AM05 run on BaMgAg2 (R-3m, #166) finished: unit cell volume (hexagonal axes) = 333.0 Å³, number of formula units Z = 3
r2SCAN run on Ti3TcRh2 (P4/mmm) finished: cell volume = 88.38 Å³, number of formula units Z = 1
r2SCAN+D4 run on S3Cl (C2, #5) finished: cell volume V = 880.6 Å³, number of atoms in the cell = 32
r2SCAN+rVV10 run on MoSiO5 (P4/n, #85) finished: unit cell volume (14 atoms) = 164.9 Å³
MACE-MPA-0 (machine-learned potential) run on Heusler Ni2MnSn finished: unit cell volume (16 atoms) = 223.3 Å³
r2SCAN run on Pb15TiO17 (I4mm, #107) finished: cell volume (66 atoms) = 1309 Å³, volume per atom = 19.84 Å³
SCAN run on MgRuSn (Pmmm, #47) finished: cell volume V (Z = 1) = 60.14 Å³
r2SCAN run on Sn2(SO4)3 (P-1, #2) finished: conventional cell volume (34 atoms) = 464.8 Å³
MACE-MPA-0 (machine-learned potential) run on HfTi3V2Ta4C10 (Pm, #6) finished: unit-cell volume = 211.8 Å³, number of atoms in the cell = 20
r2SCAN run on ScCo5Al4 (P4/mmm) finished: volume of the conventional unit cell = 121.5 Å³, number of formula units Z = 1
MACE-MPA-0 (machine-learned potential) run on K2AsBr5 (C2) finished: unit cell volume (16 atoms) = 685.4 Å³
r2SCAN+U run on WMoO4 (P2/c) finished: conventional cell volume = 140.9 Å³, number of atoms in the cell = 12